[PBEsol+DMFT] Ge2LaPdSi, (100)-oriented slab, ca. 11 Å thick, in the ordered crystal's own setting, outermost La sites occupied by Y: γel = 3.095 mJ/(mol K²)
[PBEsol+DMFT] BiCoLa4Sb (No. 38), +3% axial strain in the [100] direction: γel = 14.098 mJ/(mol K²)
[PBEsol+DMFT] C2CrMoTaV (No. 99), -2% axial strain in the [110] direction: γel = 9.444 mJ/(mol K²)
[PBEsol+DMFT] Ni4P2Ta (001) (No. 136), slab thickness = 3.5 Å: γel = 22.239 mJ/(mol K²)
[PBEsol+DMFT] GaIrV (10-10) (No. 189), slab thickness = 6.2 Å (remark: doubtful: the result may owe much to the strain of another method's geometry): γel = 24.126 mJ/(mol K²)
[PBEsol+DMFT] AgAlNiTi (No. 216): γel = 6.524 mJ/(mol K²)
[PBEsol+DMFT] Ni2AgAl3 (P4/mmm): γel = 4.320 mJ/(mol K²)
[PBEsol+DMFT] Ca2N3V2 (No. 12), fixed Ca2Fe2N3 cell: γel = 6.230 mJ/(mol K²)